We ran r²SCAN+U on monoclinic BaMn(PO4)ClF (P21/c) and found that its second-order elastic constant C44 is 65.4 GPa, its second-order elastic constant C55 is 38.7 GPa, its second-order elastic constant C66 is 32.9 GPa, its second-order elastic constant C15 is 1.2 GPa, its second-order elastic constant C25 is -13.8 GPa and its second-order elastic constant C35 is -22.2 GPa.